crystal & space group & case & theory & remark & result \\
\hline
Li$_2$PdO$_2$ & Immm & - & DFT-PBEsol & - & energy of formation -1.40 eV per atom \\
CsCrSnCl6 & P312 & - & DFT-HSE06 & - & computed band gap 2.76 eV \\
Heusler ScPd$_2$Al & Fm$\bar{3}$m & neutral aluminum vacancy (V$_\text{Al}$), Al-rich chemical potentials & DFT-r2SCAN & - & unrelaxed formation energy 2.75 eV \\
SrY$_2$TiN$_4$ & Cmcm & - & DFT-r2SCAN & - & volume 15.3 Å³ per atom \\
K$_2$BiNpS$_4$ & P2/m & - & r2SCAN+rVV10 & - & electrons per atom (filled shells, K 3p) 6.0; band centre from the valence band top (filled shells, K 3p) -14.39 eV; electrons per atom (filled shells, Bi 6s) 2.0; band centre from the valence band top (filled shells, Bi 6s) -10.89 eV; electrons per atom (filled shells, Bi 6p) 2.1; electrons per atom (filled shells, Np 6d) 1.9 \\
Na$_3$Ca$_{12}$Bi$_4$Se$_3$Br$_9$ & Pm$\bar{3}$n & lithium substituting for calcium (Li$_\text{Ca}$) & the study of a defect (r2SCAN, along one configuration coordinate) & - & width of the defect's emission band at half its height, at 300 K 0.37 eV; defect's Huang-Rhys factor 16.4 \\
CoGaBrCl$_4$ & P$\bar{1}$ & - & r2SCAN+U+rVV10 shifted to the HSE06 gap & - & refractive index at 589 nm (nearly perpendicular to the bc plane) 1.77; refractive index at 589 nm (at 24° from b) 1.82; refractive index at 589 nm (at 3° from c) 1.85 \\
CrNi$_{14}$Ir & Amm2 & - & DFT-r2SCAN & - & electrons per atom (filled shells, Cr 3d) 5.2; band centre from the Fermi level (filled shells, Cr 3d) -2.30 eV; electrons per atom (filled shells, Ni 3d) 8.8; band centre from the Fermi level (filled shells, Ni 3d) -2.30 eV; electrons per atom (filled shells, Ir 5d) 8.0; band centre from the Fermi level (filled shells, Ir 5d) -3.89 eV \\
Li$_2$MnSnCl$_6$ & R3 & - & r2SCAN+U & - & largest spin moment within a sphere 4.51 μB \\
In$_4$SiS$_4$ & Cc & - & DFT-r2SCAN & - & r2SCAN gap without the coupling 1.00 eV \\
TaVRh$_2$ & P4/mmm & - & DFT-r2SCAN & - & unscreened plasma energy of free electrons 4.78 eV; lowest plasmon 10.01 eV; sunlight absorbed by an opaque piece 39 %; daylight through a 10 nm film 16 %; mean interband ε2 from 800 to 2500 nm 42 \\
rutile TiO2 & P42/mnm & vacancy of O next to a vacancy of Ti & DFT-HSE06 & sensitive to the host's soft mode; the host may rearrange around v_O–v_Ti(+2); a lower state of v_O–v_Ti(+2) may be missing; the host may rearrange around v_O–v_Ti(+1) & transition level above valence band (+2/+1) 0.26 eV; transition level below conduction band (+2/+1) 3.12 eV \\
LiIrPt$_2$ & Cmmm & - & DFT-r2SCAN & - & volume 14.1 Å³ per atom \\
Ta$_7$Nb$_8$PbC$_{16}$ & P$\bar{1}$ & - & DFT-r2SCAN & - & shear modulus 195 GPa; Young's modulus 478 GPa \\
Mo2S2SeTe & R3m & - & DFT-HSE06 & doubtful: it includes the strain energy of another functional's geometry & energy of formation -0.69 eV per atom \\
HfTa3Ga2 & Fmm2 & - & DFT-r2SCAN & - & energy of formation -0.36 eV per atom \\